| formula | symmetry | theory | calculated bandgap energy [eV] |
|---|---|---|---|
| ScCoIrSn | F-43m, #216 | r²SCAN | 0.00 |
| Mo2SbAs3Te4 | P3m1, #156 | HSE | 0.78 |